Computed values

At the r2SCAN with HSE06 band edges level, a lithium substitutional on zinc in ZnMg2S3 in Cc (Δμ at the growth limit of lowest defect ΔHf) (remark: further charges may be stable) shows a defect formation energy at the valence band maximum (q = +1) of 1.20 eV, a defect formation energy at the valence band maximum (q = 0) of 1.16 eV and a defect formation energy at the valence band maximum (q = -1) of 2.17 eV.

At the r2SCAN+rVV10 with HSE06 band edges level, an indium substitutional on tin in α-SnS (Δμ at the growth limit of lowest defect ΔHf) shows a defect formation energy at the valence band maximum (q = +1) of 0.66 eV, a defect formation energy at the valence band maximum (q = 0) of 0.80 eV and a defect formation energy at the valence band maximum (q = -1) of 1.12 eV.

At the r2SCAN with HSE06 band edges level, S vacancy in Mg6SeS5 in C2/m (site 4g at 0 0.33 0, in the growth that favours it most) (remark: further charges may be stable) shows a defect formation energy at the valence band maximum (q = +2) of -3.36 eV, a defect formation energy at the valence band maximum (q = +1) of -1.07 eV and a defect formation energy at the valence band maximum (q = 0) of 1.57 eV.

According to r2SCAN with HSE06 band edges, a strontium antisite on the calcium site in CaSrSi in Pnma (Δμ at the growth limit of lowest defect ΔHf) has a defect formation energy at the valence band maximum (q = 0) of 0.06 eV.

According to r2SCAN with HSE06 band edges, a vacancy on the fluorine sublattice in Sb3O4F in P21/c (Δμ at the growth limit of lowest defect ΔHf) has a defect formation energy at the valence band maximum (q = +1) of -1.28 eV, a defect formation energy at the valence band maximum (q = 0) of 1.37 eV and a defect formation energy at the valence band maximum (q = -1) of 4.07 eV.

According to r2SCAN+rVV10 with HSE06 band edges, a rhenium substitutional on tungsten in MoW7Se16 in P-6m2 (3k site at (0.83, 0.17, 0.5), growth conditions most favorable to the defect) has a defect formation energy at the valence band maximum (q = +1) of 0.03 eV, a defect formation energy at the valence band maximum (q = 0) of 0.97 eV and a defect formation energy at the valence band maximum (q = -1) of 2.34 eV.

According to r2SCAN+rVV10 with HSE06 band edges, a nitrogen substitutional on tellurium in GeSb2Te4 in R3m (3a site, fractional coordinates 0, 0, 0.44, growth limit where the defect forms most readily) has a defect formation energy at the valence band maximum (q = 0) of 2.71 eV and a defect formation energy at the valence band maximum (q = -1) of 2.71 eV.

At the r2SCAN with HSE06 band edges level, a vacancy on the oxygen sublattice in V2Sr2O7 in C2/m (2c site (0, 0, 0.5), most favorable growth conditions for this defect) (remark: further charges may be stable) shows a defect formation energy at the valence band maximum (q = +2) of -3.98 eV and a defect formation energy at the valence band maximum (q = 0) of 3.87 eV.

According to r2SCAN with HSE06 band edges, Si on As's site in As2O5 in P41212 (site 4a at 0.72 0.72 0, in equilibrium with the phases into which the crystal would decompose) (remark: further charges may be stable) has a defect formation energy at the valence band maximum (q = +1) of 2.84 eV, a defect formation energy at the valence band maximum (q = 0) of 2.10 eV and a defect formation energy at the valence band maximum (q = -1) of 3.38 eV.

According to r2SCAN with HSE06 band edges, a hydrogen interstitial defect in ScBiO3 in C2/c (Δμ at the growth limit of lowest defect ΔHf) has a defect formation energy at the valence band maximum (q = +1) of -1.54 eV and a defect formation energy at the valence band maximum (q = -1) of 4.71 eV.

According to r2SCAN with HSE06 band edges, a native germanium interstitial in Mg2GeO4 in Fd-3m (Δμ at the growth limit of lowest defect ΔHf) (remark: further charges may be stable) has a defect formation energy at the valence band maximum (q = +4) of -4.45 eV, a defect formation energy at the valence band maximum (q = +1) of 3.10 eV and a defect formation energy at the valence band maximum (q = 0) of 6.81 eV.

According to r2SCAN with HSE06 band edges, a vacancy on the sodium sublattice in NaHf2As3O12 in R-3c (Δμ at the growth limit of lowest defect ΔHf) (remark: further charges may be stable) has a defect formation energy at the valence band maximum (q = 0) of 1.80 eV and a defect formation energy at the valence band maximum (q = -1) of 3.03 eV.

According to r2SCAN with HSE06 band edges, interstitial O in wurtzite BeO in P63mc (in the growth that favours it most) (remark: further charges may be stable) has a defect formation energy at the valence band maximum (q = +1) of 3.64 eV, a defect formation energy at the valence band maximum (q = 0) of 4.98 eV, a defect formation energy at the valence band maximum (q = -1) of 10.72 eV and a defect formation energy at the valence band maximum (q = -2) of 16.34 eV.

At the r2SCAN with HSE06 band edges level, a carbon substitutional on oxygen in delafossite RhAgO2 (Δμ at the growth limit of lowest defect ΔHf) (remark: further charges may be stable) shows a defect formation energy at the valence band maximum (q = 0) of 4.09 eV and a defect formation energy at the valence band maximum (q = -1) of 5.61 eV.

At the r2SCAN with HSE06 band edges level, an antimony antisite on the sodium site in Na3SbO3 in I-43m (Δμ at the growth limit of lowest defect ΔHf) shows a defect formation energy at the valence band maximum (q = +3) of -0.57 eV, a defect formation energy at the valence band maximum (q = +2) of -0.89 eV, a defect formation energy at the valence band maximum (q = +1) of 0.24 eV, a defect formation energy at the valence band maximum (q = 0) of 2.28 eV and a defect formation energy at the valence band maximum (q = -1) of 5.42 eV.

According to r2SCAN+rVV10 with HSE06 band edges, a hydrogen interstitial defect in sulvanite-type TaCu3Te4 (Δμ at the growth limit of lowest defect ΔHf) has a defect formation energy at the valence band maximum (q = +1) of 1.25 eV, a defect formation energy at the valence band maximum (q = 0) of 1.78 eV and a defect formation energy at the valence band maximum (q = -1) of 2.68 eV.

According to r2SCAN with HSE06 band edges, a carbon substitutional on oxygen in CaH2P2O7 in C2/c (crystallographic site 4e at (0, 0.53, 0.25), synthesis conditions most favoring the defect) (remark: further charges may be stable) has a defect formation energy at the valence band maximum (q = +1) of 3.18 eV, a defect formation energy at the valence band maximum (q = 0) of 5.97 eV and a defect formation energy at the valence band maximum (q = -1) of 9.13 eV.

At the r2SCAN with HSE06 band edges level, interstitial O in HfZrO4 in Cmmm (in the growth that favours it most) shows a defect formation energy at the valence band maximum (q = 0) of 2.53 eV and a defect formation energy at the valence band maximum (q = -2) of 6.74 eV.

At the r2SCAN with HSE06 band edges level, interstitial H in chalcopyrite CuGaSe2 in I-42d (in the growth that favours it most) shows a defect formation energy at the valence band maximum (q = +1) of 1.20 eV and a defect formation energy at the valence band maximum (q = -1) of 3.08 eV.

At the r2SCAN with HSE06 band edges level, a vacancy on the oxygen sublattice in GaIn3O6 in R-3 (18f position, fractional coordinates 0.02, 0.2, 0.4, synthesis conditions most favouring the defect) (remark: further charges may be stable) shows a defect formation energy at the valence band maximum (q = +2) of -4.16 eV, a defect formation energy at the valence band maximum (q = +1) of -1.46 eV and a defect formation energy at the valence band maximum (q = 0) of 1.30 eV.

According to r2SCAN with HSE06 band edges, a titanium substitutional on tantalum in TaBaF7 in Pa-3 (Δμ at the growth limit of lowest defect ΔHf) (remark: further charges may be stable) has a defect formation energy at the valence band maximum (q = 0) of 1.85 eV, a defect formation energy at the valence band maximum (q = -1) of 4.20 eV and a defect formation energy at the valence band maximum (q = -2) of 11.57 eV.

At the r2SCAN+rVV10 with HSE06 band edges level, a hydrogen interstitial defect in YSbSe3 in P21/m (Δμ at the growth limit of lowest defect ΔHf) shows a defect formation energy at the valence band maximum (q = +1) of 0.88 eV, a defect formation energy at the valence band maximum (q = 0) of 1.82 eV and a defect formation energy at the valence band maximum (q = -1) of 2.30 eV.

At the r2SCAN with HSE06 band edges level, Ga on Ge's site in GeTa2O6 in Cc (in the growth that favours it most) shows a defect formation energy at the valence band maximum (q = +1) of -0.03 eV, a defect formation energy at the valence band maximum (q = 0) of 1.56 eV and a defect formation energy at the valence band maximum (q = -1) of 3.29 eV.

At the r2SCAN with HSE06 band edges level, a native oxygen interstitial in BiLuO3 in C2/c (Δμ at the growth limit of lowest defect ΔHf) shows a defect formation energy at the valence band maximum (q = +2) of -0.13 eV, a defect formation energy at the valence band maximum (q = +1) of 0.90 eV, a defect formation energy at the valence band maximum (q = 0) of 1.52 eV, a defect formation energy at the valence band maximum (q = -1) of 3.54 eV and a defect formation energy at the valence band maximum (q = -2) of 5.02 eV.

At the r2SCAN+rVV10 with HSE06 band edges level, an arsenic substitutional on selenium in 1T-ZrSe2 in P-3m1 (Δμ at the growth limit of lowest defect ΔHf) shows a defect formation energy at the valence band maximum (q = +3) of 1.51 eV, a defect formation energy at the valence band maximum (q = +2) of 1.54 eV and a defect formation energy at the valence band maximum (q = -1) of 1.71 eV.

According to r2SCAN with HSE06 band edges, S vacancy in Ag3PS4 in Pmn21 (site 4b at 0.22 0.66 0.57, in the growth that favours it most) (remark: further charges may be stable) has a defect formation energy at the valence band maximum (q = +2) of 0.41 eV, a defect formation energy at the valence band maximum (q = +1) of 0.80 eV and a defect formation energy at the valence band maximum (q = 0) of 1.23 eV.

According to r2SCAN+rVV10 with HSE06 band edges, C on N's site in BN in P63/mmc (in the growth that favours it most) (remark: further charges may be stable; The perfect crystal gains by a distortion that a defect or a carrier set off in another calculation, so it is probably unstable at 0 K, and these numbers are for the undistorted form) has a defect formation energy at the valence band maximum (q = 0) of 1.51 eV and a defect formation energy at the valence band maximum (q = -1) of 3.93 eV.

At the r2SCAN with HSE06 band edges level, interstitial H in KAg5S3 in P-62c (in the growth that favours it most) shows a defect formation energy at the valence band maximum (q = +1) of 0.44 eV, a defect formation energy at the valence band maximum (q = 0) of 1.62 eV and a defect formation energy at the valence band maximum (q = -1) of 3.08 eV.

According to r2SCAN with HSE06 band edges, a vacancy on the oxygen sublattice in WSc6O12 in R-3 (18f position, fractional coordinates 0.02, 0.22, 0.39, synthesis conditions most favouring the defect) (remark: further charges may be stable) has a defect formation energy at the valence band maximum (q = +2) of -4.89 eV and a defect formation energy at the valence band maximum (q = +1) of -1.15 eV.

According to r2SCAN+rVV10 with HSE06 band edges, O vacancy in Pb(OH)Cl in C2/m (in the growth that favours it most) (remark: further charges may be stable) has a defect formation energy at the valence band maximum (q = +2) of -1.36 eV and a defect formation energy at the valence band maximum (q = 0) of 1.72 eV.

According to r2SCAN+rVV10 with HSE06 band edges, a fluorine substitutional on sulfur in Cd4TeSeS2 in I-42m (Δμ at the growth limit of lowest defect ΔHf) (remark: further charges may be stable) has a defect formation energy at the valence band maximum (q = +1) of -0.18 eV and a defect formation energy at the valence band maximum (q = -1) of 2.80 eV.

At the r2SCAN with HSE06 band edges level, a nitrogen substitutional on oxygen in Zr2La2O7 in C2/m (4i site at (0.44, 0, 0.72), under the growth conditions most favorable for the defect) shows a defect formation energy at the valence band maximum (q = +2) of -0.80 eV, a defect formation energy at the valence band maximum (q = 0) of 2.31 eV and a defect formation energy at the valence band maximum (q = -1) of 4.37 eV.